formula  space group  theory  remark  bulk/shear modulus ratio  speed of sound (longitudinal) [km s⁻¹]  S-wave velocity V$_{S}$ [km s⁻¹]  mean sound velocity v$_{m}$ [km s⁻¹]  T$_{Debye}$ [K]  minimum lattice thermal conductivity [W m⁻¹ K⁻¹]
ScMgZr2O  P4/mmm  DFT (r2SCAN)  metallic, and in good metals electrons carry most of the heat  2.26  6.03  3.18  3.56  404  1.0